Computed values

| Formula | Symmetry | Method | Remark | Net magnetic moment per formula unit [μB] |
|---|---|---|---|---|
| EuRu₂CP | No. 63 | DFT-r2SCAN | - | 0.00 |
| PdBrCl | P21/c | r²SCAN+rVV10 | - | 0.00 |
| MnBiInTe4 | R3m | PBE+D3(BJ) | another spin order may be lower | 4.63 |
| VIBr | No. 11 | r²SCAN+U+rVV10 | - | 0.00 |
| alpha-MoO₃ | - | r²SCAN+rVV10 | - | 0.00 |
| brannerite-type CeTi₂O₆ | - | PBE0 | - | 0.00 |
| Ti₂SnO₆ | No. 60 | r²SCAN+U+rVV10 | - | 0.00 |
| Na₂CrO₄ | No. 227 | PBE+U | - | 0.00 |